Computed values

[hybrid DFT (HSE06)] monoclinic AgSeBr4 (C2/c, monoclinic): theoretical band gap = 0.52 eV